{"compound": "tetragonal PaMnAsO", "space_group": "P4/nmm", "method": "r²SCAN", "E above hull [meV atom⁻¹]": 0.0, "cohesive energy per atom [eV/atom]": 5.74, "density of states at the Fermi level [per eV per atom]": 0.70, "bare Sommerfeld coefficient [mJ/(mol K²)]": 6.60, "crystallographic density Dx [g/cm³]": 9.72, "heat of formation with spin-orbit effects included [eV/atom]": -1.928}
{"compound": "trigonal SnPdTe3Se", "space_group": "P3m1", "method": "PBEsol+DMFT", "Sommerfeld constant [mJ/(mol K²)]": 5.496}
{"compound": "Sc4SnAsTe2", "space_group": "P2/m", "method": "r²SCAN", "E above hull [meV atom⁻¹]": 48, "cohesive energy per atom [eV/atom]": 4.60, "density of states at the Fermi level [per eV per atom]": 0.34, "bare Sommerfeld coefficient [mJ/(mol K²)]": 6.32, "crystallographic density Dx [g/cm³]": 5.36, "heat of formation with spin-orbit effects included [eV/atom]": -1.247}
{"compound": "orthorhombic SrCu4Ag", "space_group": "Cmmm", "method": "r²SCAN", "E above hull [meV atom⁻¹]": 33, "cohesive energy per atom [eV/atom]": 3.44, "density of states at the Fermi level [per eV per atom]": 0.41, "bare Sommerfeld coefficient [mJ/(mol K²)]": 5.88, "crystallographic density Dx [g/cm³]": 7.41}
{"compound": "orthorhombic Ru2Ir4CoCu", "space_group": "C222", "method": "PBEsol+DMFT", "Sommerfeld constant [mJ/(mol K²)]": 28.672}
{"compound": "monoclinic Mo9O26", "space_group": "P2/c", "method": "r²SCAN", "E above hull [meV atom⁻¹]": 0.0, "cohesive energy per atom [eV/atom]": 5.65, "density of states at the Fermi level [per eV per atom]": 0.03, "bare Sommerfeld coefficient [mJ/(mol K²)]": 2.8, "crystallographic density Dx [g/cm³]": 4.24}
{"compound": "Ti2Co3Cu", "space_group": "R-3m", "method": "PBEsol+DMFT", "Sommerfeld constant [mJ/(mol K²)]": 42.582}
{"compound": "tetragonal FeCoIr6", "space_group": "P4/mmm", "method": "r²SCAN", "E above hull [meV atom⁻¹]": 43, "cohesive energy per atom [eV/atom]": 6.54, "density of states at the Fermi level [per eV per atom]": 0.78, "bare Sommerfeld coefficient [mJ/(mol K²)]": 14.64, "crystallographic density Dx [g/cm³]": 19.25, "heat of formation with spin-orbit effects included [eV/atom]": -0.032}
{"compound": "tetragonal MgInGaSe4", "space_group": "I-4", "method": "r2SCAN+rVV10", "S_vib at 50 K [J/(mol K)]": 38.5, "S_vib at 100 K [J/(mol K)]": 98.7, "S_vib at 200 K [J/(mol K)]": 191.8, "S_vib at 298 K [J/(mol K)]": 255.5, "S_vib at 600 K [J/(mol K)]": 373.1, "S_vib at 1000 K [J/(mol K)]": 462.0}
{"compound": "tetragonal Ca2YbCu2O4Cl2", "space_group": "I4/mmm", "method": "r2SCAN+U", "E above hull [meV atom⁻¹]": 86, "density of states at the Fermi level [per eV per atom]": 0.53, "bare Sommerfeld coefficient [mJ/(mol K²)]": 13.8, "crystallographic density Dx [g/cm³]": 5.39, "heat of formation with spin-orbit effects included [eV/atom]": -2.313}
{"compound": "monoclinic C8H14O12Sr2", "space_group": "P21/c", "method": "r2SCAN+rVV10", "S_vib at 50 K [J/(mol K)]": 40, "S_vib at 100 K [J/(mol K)]": 133, "S_vib at 200 K [J/(mol K)]": 310, "S_vib at 298 K [J/(mol K)]": 457, "S_vib at 600 K [J/(mol K)]": 814, "S_vib at 1000 K [J/(mol K)]": 1152}
{"compound": "Mg2CoRh9", "space_group": "P4/mmm", "method": "r²SCAN", "E above hull [meV atom⁻¹]": 66, "cohesive energy per atom [eV/atom]": 4.88, "density of states at the Fermi level [per eV per atom]": 0.91, "bare Sommerfeld coefficient [mJ/(mol K²)]": 25.8, "crystallographic density Dx [g/cm³]": 10.32}